Computed values

Crystal  Symmetry  Functional  Result
LiOH  P4/nmm  rev-vdW-DF2  unit cell volume (Z = 2) 54.12 Å³
Ga2AlAs3  P-4m2  PET-MAD-S 1.6 (machine-learned potential)  cell volume V 274.3 Å³; number of formula units Z 2
VAcCsS4  P21/m  r2SCAN+rVV10  unit cell volume 416.9 Å³; number of formula units Z 2
GaCuCl4  I-4  HSE06  cell volume V 340.1 Å³; number of atoms in the cell 12
InBiS3  Cmc21  LDA  volume of the unit cell (Z = 4) 506.7 Å³
Ga3InY4Se2  Pm  PET-OMAD-S (machine-learned potential)  volume of the conventional unit cell 223.2 Å³; number of formula units Z 1
Nb2CuSb3  P-4m2  SCAN+rVV10  cell volume V (Z = 1) 116.1 Å³
Ga3InP3Sb  R3m  HSE06  volume of the unit cell (hexagonal axes) 570.0 Å³; number of formula units Z 3